DFT results

| crystal | symmetry | case | theory | remark | result |
|---|---|---|---|---|---|
| Si2N2O glass | - | Si-site Pd (Pd_{Si}), averaged over sites | hybrid DFT (HSE06) | this method failed its lab check in oxides; a learned potential made the glass | Ec − ε(+1/0) 4.24 eV; ε(0/−1) − Ev 1.34 eV; Ec − ε(0/−1) 3.35 eV; ε(−1/−2) − Ev 2.13 eV; Ec − ε(−1/−2) 2.55 eV |
| beta-tin(II) sulfide | - | Er dopant on a Sn site | r2SCAN+rVV10 with HSE06 band edges | By its imaginary polar vibration the perfect crystal would distort at 0 K, and these numbers are for the undistorted form; 4f levels left out | Ec − ε(+1/0) 0.00 eV |
| monoclinic YSc5N6 | C2/m | native N interstitial (N_{i}) | r2SCAN with HSE06 band edges | further charges may be stable | Ec − ε(+2/+1) 0.88 eV; ε(+1/−1) − Ev 0.45 eV; Ec − ε(+1/−1) 0.50 eV |
| rutile SnO2 | P42/mnm | interstitial Al | hybrid DFT (HSE06) | further charges may be stable | Ec − ε(+3/+2) 0.22 eV; Ec − ε(+2/+1) 0.10 eV; Ec − ε(+1/0) 0.03 eV |
| tetragonal Cu6NbVTe8 | P-42m | Cu-site Gd (Gd_{Cu}), 2g site at (0, 0, 0.25) | r2SCAN+rVV10 with HSE06 band edges | further charges may be stable; 4f levels left out | Ec − ε(+2/+1) 1.22 eV |
| tetragonal Sr3BN3 | P4/mmm | interstitial H atom (H_{i}) | r2SCAN with HSE06 band edges | - | Ec − ε(+1/0) 0.01 eV |